Ba6EuCl2F12 (P-6) by r²SCAN → energy above hull 9 meV/atom, cohesive energy 5.32 eV/atom, density 5.31 g/cm³
zircon-type EuAsO4 by r²SCAN → energy above hull 9 meV/atom, cohesive energy 5.03 eV/atom, density 5.85 g/cm³
BaSbSe2F (P4/nmm) by r²SCAN+rVV10 → energy above hull 53 meV/atom, cohesive energy 4.15 eV/atom, density 5.60 g/cm³, formation energy with spin-orbit coupling -1.886 eV/atom
LiYCr2O8 (I-4m2) by r²SCAN → energy above hull 3 meV/atom, cohesive energy 5.34 eV/atom, density 3.57 g/cm³
GdPSe2S2 (P-1) by r²SCAN+rVV10 → energy above hull 11 meV/atom, cohesive energy 4.33 eV/atom, density 4.51 g/cm³
NiSO4 (Cmcm) by r²SCAN+U → energy above hull 0.0 meV/atom, density 4.00 g/cm³; vs experiment: density 4.01 g/cm³ (orthorhombic, 298 K)
Ni2SiO4 (Fd-3m) by r²SCAN+U → energy above hull 0.0 meV/atom, density 5.32 g/cm³; vs experiment: density 5.35 g/cm³ (spinel)
Rb2PBr5 (I4mm) by r²SCAN+rVV10 → energy above hull 27 meV/atom, cohesive energy 2.75 eV/atom, density 3.65 g/cm³
AgCu3O2 (silver copper oxide) (R-3m) by r²SCAN → energy above hull 77 meV/atom, cohesive energy 3.81 eV/atom, density 6.48 g/cm³
Li6BeZrF12 (lithium beryllium zirconium fluoride) (I41/amd) by r²SCAN → energy above hull 10 meV/atom, cohesive energy 4.93 eV/atom, density 3.12 g/cm³; vs experiment: density 3.06 g/cm³ (single crystal, X-ray density)
PtC4N2H16Cl6 (Immm) by r²SCAN+rVV10 → energy above hull 74 meV/atom, cohesive energy 3.62 eV/atom, density 2.17 g/cm³, formation energy with spin-orbit coupling -0.459 eV/atom
C14H13NO6Zn (P-1) by r²SCAN+rVV10 → energy above hull 145 meV/atom, cohesive energy 5.08 eV/atom, density 1.82 g/cm³
RbCuC2 (P42/mmc) by r²SCAN → energy above hull 264 meV/atom, cohesive energy 4.74 eV/atom, density 2.88 g/cm³
CuAuGa2O4 (copper gold gallium oxide) (P-6m2) by r²SCAN → energy above hull 77 meV/atom, cohesive energy 4.46 eV/atom, density 8.40 g/cm³, formation energy with spin-orbit coupling -1.418 eV/atom
CuAlF6 (R-3) by r²SCAN → energy above hull 37 meV/atom, cohesive energy 4.32 eV/atom, density 3.99 g/cm³
Li-Zr-Co-Sn compound LiZrCoSn (F-43m) by r²SCAN → energy above hull 0.0 meV/atom, cohesive energy 4.27 eV/atom, density 7.46 g/cm³, formation energy with spin-orbit coupling -0.453 eV/atom
TlSrLaBr6 (thallium strontium lanthanum bromide) (P-31c) by r²SCAN+rVV10 → energy above hull 88 meV/atom, cohesive energy 3.90 eV/atom, density 4.31 g/cm³, formation energy with spin-orbit coupling -1.946 eV/atom
BaCaBiI (barium calcium bismuth iodide) (R-3m) by r²SCAN+rVV10 → energy above hull 34 meV/atom, cohesive energy 3.57 eV/atom, density 4.97 g/cm³, formation energy with spin-orbit coupling -1.442 eV/atom
Zn3GaB6PO12 (R3m) by r²SCAN → energy above hull 0.0 meV/atom, cohesive energy 5.78 eV/atom, density 4.15 g/cm³
Tl2MnAcCl8 (P-1) by r²SCAN+U+rVV10 → energy above hull 121 meV/atom, density 4.87 g/cm³, formation energy with spin-orbit coupling -1.667 eV/atom
K2In2GeO6 (C2/m) by r²SCAN → energy above hull 65 meV/atom, cohesive energy 4.32 eV/atom, density 4.95 g/cm³
CaSnTe2 (P4/mmm) by r²SCAN+rVV10 → energy above hull 11 meV/atom, cohesive energy 3.77 eV/atom, density 5.36 g/cm³, formation energy with spin-orbit coupling -1.083 eV/atom
K2NaNpF6 (potassium sodium neptunium fluoride) (P21/c) by r²SCAN+U → energy above hull 67 meV/atom, density 4.31 g/cm³
C4H9NO3 (P212121) by r²SCAN+rVV10 → energy above hull 117 meV/atom, cohesive energy 4.37 eV/atom, density 1.43 g/cm³